{"formula": "In4AlP3As2", "sg": "I-4m2, no. 119", "xc": "DFT-r2SCAN", "unit cell volume (20 atoms) [Å³]": 512.7}
{"formula": "HfZr2CN2", "sg": "Imm2, no. 44", "xc": "DFT-PBE", "volume of the conventional unit cell (Z = 2) [Å³]": 147.6}
{"formula": "CaGeO3 perovskite", "sg": "Pnma", "xc": "DFT-HSE06", "unit-cell volume [Å³]": 206.6, "number of atoms in the cell": 20}
{"formula": "V6CN5", "sg": "P-3m1, no. 164", "xc": "DFT (LDA)", "conventional cell volume [Å³]": 100.5, "number of atoms in the cell": 12, "volume per atom [Å³]": 8.377}
{"formula": "Sr2Ti6O11N2", "sg": "C2/m, no. 12", "xc": "r2SCANh", "volume of the unit cell (42 atoms) [Å³]": 517.0}
{"formula": "Zr2InZn", "sg": "P4/mmm, no. 123", "xc": "BLYP", "volume of the conventional unit cell [Å³]": 84.99, "number of formula units Z": 1, "volume per atom [Å³]": 21.25}
{"formula": "RhPdH4", "sg": "P4/mmm, no. 123", "xc": "DFT-r2SCAN", "cell volume [Å³]": 42.06, "number of formula units Z": 1}
{"formula": "HfZr3Se4S4", "sg": "C2, no. 5", "xc": "PET-OMAD-S (machine-learned potential)", "volume of the conventional unit cell [Å³]": 570.3, "number of atoms in the cell": 24}
{"formula": "CdI2-type stannic selenide", "xc": "PBE+D3(BJ)", "unit cell volume [Å³]": 76.79, "number of atoms in the cell": 3, "volume per atom [Å³]": 25.60}
{"formula": "Al8GaSi", "sg": "P1, no. 1", "xc": "DFT-PBEsol", "unit cell volume (Z = 1) [Å³]": 159.8, "volume per atom [Å³]": 15.98}
{"formula": "Cu2Zn3", "sg": "Imma, no. 74", "xc": "DFT-r2SCAN", "conventional cell volume (Z = 4) [Å³]": 272.4}
{"formula": "Cu2MgGeTe4", "sg": "I-4, no. 82", "xc": "DFT-HSE06", "conventional cell volume [Å³]": 459.5, "number of formula units Z": 2}
{"formula": "H3B7O9", "sg": "R3, no. 146", "xc": "DFT-PBE", "unit cell volume (hexagonal axes, 57 atoms) [Å³]": 1574}
{"formula": "GaAlO3", "sg": "R-3, no. 148", "xc": "DFT-r2SCAN", "volume of the unit cell (hexagonal axes, 30 atoms) [Å³]": 271.8}
{"formula": "ZnCrF6", "sg": "R-3, no. 148", "xc": "B1WC", "unit cell volume (hexagonal axes) [Å³]": 296.4, "number of formula units Z": 3}
{"formula": "LiHV2O6", "sg": "R3, no. 146", "xc": "DFT-r2SCAN", "volume of the unit cell (hexagonal axes, 30 atoms) [Å³]": 258.9}